DFT results

Formula; Space group; System; Functional; Remark; Result
CdI2-type hafnium(IV) sulfide; -; sheet, 2-layer slab; r²SCAN+D3(BJ); -; cleaving energy 0.35 J/m^2
GaAl2N3; I-4m2; -; DFT (PBE); doubtful; orientationally averaged effective hole mass (harmonic average) 0.572 m_e